We ran DFT-PBE on Ge₂SiSn (Cm) and found that its unit-cell volume (16 atoms) is 412.9 Å³.

We ran DFT-PBEsol on GeNi₂Si (Pmc2₁) and found that its unit-cell volume is 99.80 Å³ and its number of formula units Z is 2.

When intermetallic NbMo₅Ir₂ (P4̄m2) is calculated with DFT-r2SCAN, the unit-cell volume is 125.1 Å³ and the number of atoms in the cell is 8.

When intermetallic TiAuCuIn (F4̄3m) is calculated with MACE-MPA-0 (machine-learned potential), the unit-cell volume is 271.8 Å³, the number of atoms in the cell is 16 and the volume per atom is 16.99 Å³.

We ran r2SCAN+rVV10 on Bi₃SbSr₈Te₂ (P1) and found that its unit-cell volume (Z = 1) is 504.1 Å³.

When In4SiGe3O14 (R-3m) is calculated with MACE-MPA-0 (machine-learned potential), the unit-cell volume (hexagonal axes) is 703.2 Å³ and the number of formula units Z is 3.

When intermetallic Ba₂La₂Rh₇ (P3̄m1) is calculated with DFT-r2SCAN, the unit-cell volume (Z = 1) is 243.2 Å³.

When Al₂Mg₅Se₄Te₄ (I4̄m2) is calculated with r2SCAN+rVV10, the unit-cell volume is 897.0 Å³ and the number of formula units Z is 2.

When Fe₂SSe (P2₁/m) is calculated with DFT-PBE, the unit-cell volume is 123.1 Å³, the number of formula units Z is 2 and the volume per atom is 15.38 Å³.

We ran RPBE on Heusler Ni2HfAl (Fm-3m) and found that its unit-cell volume (Z = 4) is 232.0 Å³.

When PbSeSnTe (C2/m) is calculated with DFT-PBEsol, the unit-cell volume is 474.1 Å³ and the number of atoms in the cell is 16.

We ran r2SCAN+rVV10 on ClK₃Se₂Te (Amm2) and found that its unit-cell volume is 457.2 Å³ and its number of atoms in the cell is 14.

When PuGa (I4/mmm) is calculated with DFT-PBEsol, the unit-cell volume (16 atoms) is 323.8 Å³.

When the potassium lithium antimonide KLi₂Sb (R3m) is calculated with PET-OMat-S+D3(BJ) (machine-learned potential), the unit-cell volume (hexagonal axes) is 344.7 Å³ and the number of atoms in the cell is 12.

We ran rev-vdW-DF2 on GeO₂Pb (Cmc2₁) and found that its unit-cell volume is 264.7 Å³ and its number of formula units Z is 4.

We ran PET-OMat-S (machine-learned potential) on intermetallic Mg₂Cu (Fm3̄m) and found that its unit-cell volume is 245.4 Å³ and its number of atoms in the cell is 12.